a-ZrO2–largely disordered Hf3Pd interface, with 7 O/nm² at the interface / r²SCAN (remark: a learned potential made the glass) / vacuum WF of the gate electrode with the dielectric removed 3.841 eV
a-ZrO2–crystalline Au3Ta interface, with 4.5 O/nm² at the interface / r²SCAN (remark: a learned potential made the glass) / vacuum WF of the gate electrode with the dielectric removed 5.893 eV / rigid work of separation 3.344 J m⁻²
largely disordered Y3Ir on amorphous Al2O3 / r²SCAN (remark: a learned potential made the glass) / vacuum WF of the gate electrode with the dielectric removed 2.926 eV / rigid work of separation 3.588 J m⁻²
a-ZrO2–crystalline HfMoN2 interface, with 7 O/nm² at the interface / r²SCAN (remark: a learned potential made the glass) / vacuum WF of the gate electrode with the dielectric removed 5.593 eV
a-HfO2–crystalline CdW interface / r²SCAN (remark: a learned potential made the glass) / vacuum WF of the gate electrode with the dielectric removed 4.034 eV / rigid work of separation 1.703 J m⁻²
crystalline W3AlC4 on amorphous HfSiO4 with 2 O/nm² between them / r²SCAN (remark: a learned potential made the glass) / vacuum WF of the gate electrode with the dielectric removed 4.884 eV / rigid work of separation 1.647 J m⁻²
a-HfSiO4–largely disordered Mg interface, with 4.5 O/nm² at the interface / r²SCAN (remark: a learned potential made the glass) / vacuum WF of the gate electrode with the dielectric removed 3.494 eV
a-ZrO2–Pt3Rh interface / r²SCAN (remark: a learned potential made the glass) / vacuum WF of the gate electrode with the dielectric removed 5.20 eV / rigid work of separation 1.61 J m⁻²